Computed values

formula & symmetry & experiment & functional & remark & result \\
\hline
CaMg$_{2}$MnS$_{4}$ & I4/mmm & - & r²SCAN & - & antiferromagnetic transition temperature 93 K; molecular-field ordering temperature 207 K; paramagnetic Curie temperature θ$_{p}$ -223 K \\
SrCrO$_{3}$ & P2$_{1}$/m & SrCrO3 (tetragonal perovskite, P4/mmm): Néel temperature 40 K (approximate; minority tetragonal phase) & r²SCAN & - & antiferromagnetic transition temperature 221 K; molecular-field ordering temperature 332 K; paramagnetic Curie temperature θ$_{p}$ -131 K; energy width of the spin-wave spectrum 127 meV; maximum magnon propagation speed 30 km/s \\
manganoquadratite (AgMnAsS$_{3}$) & - & - & r²SCAN & - & antiferromagnetic transition temperature 105 K; molecular-field ordering temperature 193 K; paramagnetic Curie temperature θ$_{p}$ -247 K; energy width of the spin-wave spectrum 22 meV; maximum magnon propagation speed 12 km/s; slowest spin-wave velocity v$_{sw}$ 1.5 km/s \\
V$_{2}$SnC & R$\bar{3}$m & - & r²SCAN & - & antiferromagnetic transition temperature 427 K; molecular-field ordering temperature 507 K; energy width of the spin-wave spectrum 289 meV \\
InTiMoO$_{6}$ & P4$_{2}$nm & - & r2SCAN+U & - & antiferromagnetic transition temperature 15 K; molecular-field ordering temperature 20 K; paramagnetic Curie temperature θ$_{p}$ -10 K; energy width of the spin-wave spectrum 11 meV; maximum magnon propagation speed 6.5 km/s; slowest spin-wave velocity v$_{sw}$ 3.4 km/s \\
Ba$_{2}$LaCu$_{3}$O$_{6}$ & P4/mmm & - & r²SCAN & - & antiferromagnetic transition temperature 180 K; molecular-field ordering temperature 332 K; paramagnetic Curie temperature θ$_{p}$ -308 K; energy width of the spin-wave spectrum 400 meV; maximum magnon propagation speed 120 km/s \\
Mg2MnAsO6 & P1 & - & r2SCAN+U & - & antiferromagnetic transition temperature 21 K; molecular-field ordering temperature 31 K; paramagnetic Curie temperature θ$_{p}$ -14 K; energy width of the spin-wave spectrum 5.0 meV; maximum magnon propagation speed 2.1 km/s; slowest spin-wave velocity v$_{sw}$ 0.64 km/s \\
BiCrWO$_{6}$ & P4$_{2}$nm & - & r2SCAN+U & - & antiferromagnetic transition temperature 13 K; molecular-field ordering temperature 18 K; paramagnetic Curie temperature θ$_{p}$ -2.1 K; energy width of the spin-wave spectrum 4.0 meV; maximum magnon propagation speed 1.0 km/s \\
Cr2Rh3Zn & Pmmm & - & r²SCAN & The state that began with all its spins parallel lies 78 meV per spin above this order in r2SCAN, which is far less than in the model. So its spins don't follow the model, and none of these values can be relied on & antiferromagnetic transition temperature 549 K; molecular-field ordering temperature 887 K; paramagnetic Curie temperature θ$_{p}$ -723 K; energy width of the spin-wave spectrum 247 meV; maximum magnon propagation speed 65 km/s; slowest spin-wave velocity v$_{sw}$ 44 km/s \\
Gd$_{3}$SbO$_{7}$ & Cmcm & - & r²SCAN & - & antiferromagnetic transition temperature 1.3 K; molecular-field ordering temperature 7.8 K; paramagnetic Curie temperature θ$_{p}$ -17 K \\
In$_{2}$IrO$_{6}$ & P4$_{2}$/mnm & - & r²SCAN & - & antiferromagnetic transition temperature 41 K; molecular-field ordering temperature 97 K; paramagnetic Curie temperature θ$_{p}$ -49 K; energy width of the spin-wave spectrum 61 meV; maximum magnon propagation speed 31 km/s \\
Sr$_{3}$Ni$_{2}$O$_{6}$ & I4/mmm & - & r²SCAN & - & antiferromagnetic transition temperature 191 K; molecular-field ordering temperature 236 K; paramagnetic Curie temperature θ$_{p}$ 205 K; energy width of the spin-wave spectrum 176 meV; slowest spin-wave velocity v$_{sw}$ 11 km/s \\
LiCuP3O9 & P212121 & - & r2SCAN+U & - & antiferromagnetic transition temperature 0.30 K; molecular-field ordering temperature 0.97 K; paramagnetic Curie temperature θ$_{p}$ -0.86 K; energy width of the spin-wave spectrum 0.53 meV; maximum magnon propagation speed 0.29 km/s; slowest spin-wave velocity v$_{sw}$ 0.07 km/s \\
angelellite (Fe$_{4}$O$_{3}$(AsO$_{4}$)$_{2}$) & P$\bar{1}$ & - & r2SCAN+U & - & antiferromagnetic transition temperature 150 K; molecular-field ordering temperature 764 K; paramagnetic Curie temperature θ$_{p}$ -593 K; energy width of the spin-wave spectrum 68 meV; maximum magnon propagation speed 12 km/s; slowest spin-wave velocity v$_{sw}$ 4.0 km/s \\
SrBiRhO$_{6}$ & P$\bar{3}$1c & - & r²SCAN & - & antiferromagnetic transition temperature 166 K; molecular-field ordering temperature 351 K; paramagnetic Curie temperature θ$_{p}$ 351 K; energy width of the spin-wave spectrum 143 meV \\
MgCrSi$_{2}$O$_{6}$ & C2/c & - & r2SCAN+U & - & antiferromagnetic transition temperature 4.8 K; molecular-field ordering temperature 7.7 K; paramagnetic Curie temperature θ$_{p}$ -8.4 K; energy width of the spin-wave spectrum 1.2 meV; maximum magnon propagation speed 0.53 km/s; slowest spin-wave velocity v$_{sw}$ 0.25 km/s \\
Zn$_{2}$NiAsO$_{6}$ & C2/c & - & r2SCAN+U & - & antiferromagnetic transition temperature 5.2 K; molecular-field ordering temperature 14 K; paramagnetic Curie temperature θ$_{p}$ -11 K; energy width of the spin-wave spectrum 7.7 meV; maximum magnon propagation speed 2.7 km/s; slowest spin-wave velocity v$_{sw}$ 1.2 km/s \\
Sr2FeTaO6 & Fm-3m & - & r²SCAN & - & antiferromagnetic transition temperature 65 K; molecular-field ordering temperature 90 K; paramagnetic Curie temperature θ$_{p}$ -146 K; energy width of the spin-wave spectrum 12 meV; maximum magnon propagation speed 8.6 km/s; slowest spin-wave velocity v$_{sw}$ 6.9 km/s \\
FeSe$_{2}$F$_{2}$ & Cmmm & - & r²SCAN & - & antiferromagnetic transition temperature 224 K; molecular-field ordering temperature 355 K; paramagnetic Curie temperature θ$_{p}$ -281 K; energy width of the spin-wave spectrum 48 meV; maximum magnon propagation speed 18 km/s; slowest spin-wave velocity v$_{sw}$ 9.4 km/s \\
Mo4Mn & I4/m & - & r²SCAN & - & antiferromagnetic transition temperature 695 K; molecular-field ordering temperature 813 K; energy width of the spin-wave spectrum 205 meV \\
SrLa$_{2}$Cu$_{2}$O$_{6}$ & I4/mmm & - & r²SCAN & - & antiferromagnetic transition temperature 273 K; molecular-field ordering temperature 450 K; paramagnetic Curie temperature θ$_{p}$ -282 K; energy width of the spin-wave spectrum 519 meV; maximum magnon propagation speed 170 km/s \\
Mn$_{2}$SnS$_{6}$ & C2/m & - & r2SCAN+rVV10 & - & antiferromagnetic transition temperature 128 K; molecular-field ordering temperature 286 K; energy width of the spin-wave spectrum 76 meV; maximum magnon propagation speed 4.9 km/s \\
CsRbRhF6 & P3m1 & - & r²SCAN & - & antiferromagnetic transition temperature 3.3 K; molecular-field ordering temperature 6.6 K; paramagnetic Curie temperature θ$_{p}$ -4.3 K; energy width of the spin-wave spectrum 3.7 meV; maximum magnon propagation speed 2.1 km/s; slowest spin-wave velocity v$_{sw}$ 0.80 km/s \\
FeGeF$_{6}$ & P$\bar{1}$ & - & r2SCAN+U & - & antiferromagnetic transition temperature 2.2 K; molecular-field ordering temperature 4.1 K; paramagnetic Curie temperature θ$_{p}$ -6.1 K; energy width of the spin-wave spectrum 0.69 meV; maximum magnon propagation speed 0.42 km/s \\